zincblende SiGe / LDA / volume of the unit cell: 168.8 Å³ / number of formula units Z: 4
zincblende CdSe (space group F-43m) / r2SCAN / cell volume: 230.9 Å³ / number of atoms in the cell: 8
LiYTe2 (space group R-3m) / r2SCAN / unit-cell volume (hexagonal axes): 348.0 Å³ / number of formula units Z: 3
Y2Co15Cu2 (space group C2/m) / r2SCAN / unit cell volume (Z = 2): 483.7 Å³
reidite (ZrSiO4) / rigid-ion Morse (force field) / cell volume: 238.5 Å³ / number of atoms in the cell: 24 / volume per atom: 9.935 Å³
C14H8Cl4N2OS (space group P-1) / r2SCAN+rVV10 / unit cell volume (60 atoms): 733.2 Å³
La2ZnPtO6 (space group P21/c) / r2SCAN / unit-cell volume: 252.6 Å³ / number of formula units Z: 2
Ca2LaH7 (space group Imm2) / r2SCANh / unit cell volume (20 atoms): 247.6 Å³ / volume per atom: 12.38 Å³
HfTiO4 (space group Pc) / PBE / unit cell volume: 132.2 Å³ / number of atoms in the cell: 12 / volume per atom: 11.02 Å³
CaIr2BP (space group I4mm) / optB86b-vdW / volume of the conventional unit cell (10 atoms): 147.2 Å³
CrCo5Cu2 (space group I4/mmm) / MACE-MPA-0 (machine-learned potential) / cell volume (16 atoms): 178.5 Å³
KPtC3Sb (space group P-3m1) / r2SCAN / cell volume V (12 atoms): 218.0 Å³